First-principles data

PdVSe4 (Cm) was studied in r2SCAN+rVV10, where its average Bader charge of Pd equals 0.24 e, its average Bader charge of V equals 1.42 e and its average Bader charge of Se equals -0.41 e.

A (100)-oriented surface of tetragonal BCCuY (P4/nmm, no. 129) (t_film = 5.3 Å) was studied in HISS, where its average DOS within approximately ±0.2 eV of the Fermi level equals 0.100 states/eV per atom.